Calculations on Ni3Ge (P6_3/mmc) with PBEsol+DMFT yield a Sommerfeld coefficient γ of 6.588 mJ/(mol K²).
Calculations on NbPt2 (Fmmm) with PBEsol+DMFT yield a Sommerfeld coefficient γ of 3.834 mJ/(mol K²).
With PBEsol+DMFT, we obtain for PdAuAgSn2 (P3m1) a Sommerfeld coefficient γ of 3.605 mJ/(mol K²).
Calculations on TaMoN (010) (Cm) (4.4 Å film) with PBEsol+DMFT yield a Sommerfeld coefficient γ of 3.657 mJ/(mol K²).
With PBEsol+DMFT, we obtain for Cr2O (Pbcn) a Sommerfeld coefficient γ of 11.427 mJ/(mol K²).
Calculations on RuAg7 (I4/mmm) with PBEsol+DMFT yield a Sommerfeld coefficient γ of 19.088 mJ/(mol K²).
With PBEsol+DMFT, we obtain for WCo7Rh (Imm2) a Sommerfeld coefficient γ of 78.732 mJ/(mol K²).
Calculations on NbW2B6 (R-3m) with PBEsol+DMFT yield a Sommerfeld coefficient γ of 7.038 mJ/(mol K²).
With PBEsol+DMFT, we obtain for the (0001) surface of Rh2Ni3 (R-3m) (10.3 Å film) a Sommerfeld coefficient γ of 48.065 mJ/(mol K²).
Calculations on Mn3Cu (Pmmn) (-2.25% uniaxial strain along [001]) with PBEsol+DMFT yield a Sommerfeld coefficient γ of 22.976 mJ/(mol K²).
With PBEsol+DMFT, we obtain for YRuPO (P4/nmm) (-1% biaxial strain in the (001) plane) a Sommerfeld coefficient γ of 3.444 mJ/(mol K²).
With PBEsol+DMFT, we obtain for TaVN (P3m1) a Sommerfeld coefficient γ of 4.170 mJ/(mol K²).
Calculations on Co6CuNi5 (Immm) with PBEsol+DMFT yield a Sommerfeld coefficient γ of 268.0 mJ/(mol K²).
With PBEsol+DMFT, we obtain for Ni3Pb (Pm-3m) (on the lattice of Pt3Pb) a Sommerfeld coefficient γ of 12.584 mJ/(mol K²).
Calculations on Pd3TeS3Se2 (Cm) with PBEsol+DMFT yield a Sommerfeld coefficient γ of 9.558 mJ/(mol K²).
With PBEsol+DMFT, we obtain for MoBr2Cl2 (C2/m) a Sommerfeld coefficient γ of 27.940 mJ/(mol K²).
With PBEsol+DMFT, we obtain for CaRhAl4Si2 (P4/mmm) a Sommerfeld coefficient γ of 3.528 mJ/(mol K²).
Calculations on Ti2Ir (I4/mmm) with PBEsol+DMFT yield a Sommerfeld coefficient γ of 3.309 mJ/(mol K²).
Calculations on V2Al (I4/mmm) with PBEsol+DMFT yield a Sommerfeld coefficient γ of 8.163 mJ/(mol K²).
Calculations on Mo2Ru (I4/mmm) with PBEsol+DMFT yield a Sommerfeld coefficient γ of 10.596 mJ/(mol K²).
Calculations on B19 TiPt (Pmma) (+1% biaxial strain in the (001) plane) with PBEsol+DMFT yield a Sommerfeld coefficient γ of 6.036 mJ/(mol K²).
With PBEsol+DMFT, we obtain for TaMoSi3C5 (P3m1) a Sommerfeld coefficient γ of 5.84 mJ/(mol K²).
With PBEsol+DMFT, we obtain for RuPt3 (P4/nmm) (at 5 GPa) a Sommerfeld coefficient γ of 14.740 mJ/(mol K²).
Calculations on MgNiGaO4 (Imma) (+1% biaxial strain in the (100) plane) with PBEsol+DMFT yield a Sommerfeld coefficient γ of 26.712 mJ/(mol K²).